Simulation summary

At the Boltzmann equation in r²SCAN level, monoclinic Gd₃As₂Te (space group #12) (temperature: 300) (remark: without scattering by electrons or spins; metallic, and in good metals electrons carry most of the heat; the lattice part leaves out scattering by electrons, so may be too high) shows an average lattice thermal conductivity at 300 K (r2SCAN) of 9.25 W/m·K, a minimum over directions of the lattice thermal conductivity κl at 300 K from r2SCAN Boltzmann transport of 8.62 W/m·K and a r2SCAN Boltzmann-transport lattice thermal conductivity anisotropy (highest/lowest direction) at 300 K of 1.15. According to Boltzmann equation in r²SCAN, tetragonal ZnCoSe₂ (space group #115) (temperature: 300) (remark: without scattering by spins) has an average lattice thermal conductivity at 300 K (r2SCAN) of 21.4 W/m·K, a minimum over directions of the lattice thermal conductivity κl at 300 K from r2SCAN Boltzmann transport of 20.08 W/m·K and a r2SCAN Boltzmann-transport lattice thermal conductivity anisotropy (highest/lowest direction) at 300 K of 1.10. According to Boltzmann equation in r²SCAN, defect chalcopyrite ZnGa₂Te₄ (temperature: 300) has an average lattice thermal conductivity at 300 K (r2SCAN) of 5.58 W/m·K, a minimum over directions of the lattice thermal conductivity κl at 300 K from r2SCAN Boltzmann transport of 5.27 W/m·K, a r2SCAN Boltzmann-transport lattice thermal conductivity anisotropy (highest/lowest direction) at 300 K of 1.17, an average phonon broadening relative to mode frequency at 300 K from the BTE with the r2SCAN functional of 0.81 % and an off-diagonal share of the lattice thermal conductivity at 300 K from r2SCAN Boltzmann transport of 0.73 %.